DFT results

| Formula | Space group | Functional | Result |
|---|---|---|---|
| Cs2ZnSiTe4 | Imm2 | r2SCAN+rVV10 | total moment μ_tot 0.00 μB per formula unit |
| Ta2CN | P4/mmm | r²SCAN | net moment per formula unit 0.00 μB |
| WB2S4 | R3m | r2SCAN+rVV10 | magnetic moment 0.00 μB/formula unit |
| Rb2LiPuCl6 | Fm-3m | r2SCAN+rVV10 | net magnetic moment 0.00 μB/formula unit |
| Zr3Pd2CuAl3 | P-62m | r²SCAN | net magnetic moment per f.u. 0.00 μ_B |
| ScHf3N | Pmn21 | GGA-PBEsol | total magnetic moment 0.00 μB per formula unit |
| Gd3Tl7 | Cmmm | r²SCAN | total magnetic moment per formula unit 0.00 μB |
| Rb2Mo2OBr6 | I4/mmm | r2SCAN+U+rVV10 | magnetic moment 0.00 μB per formula unit |